Simulation summary

With r2SCAN+rVV10, we obtain for Rb13Ag2P5 (Cmcm, orthorhombic) a cell volume V (Z = 4) of 2931 Å³.

Calculations on cubic ReO3 with PET-OMat-S (machine-learned potential) yield a unit cell volume (Z = 1) of 54.46 Å³.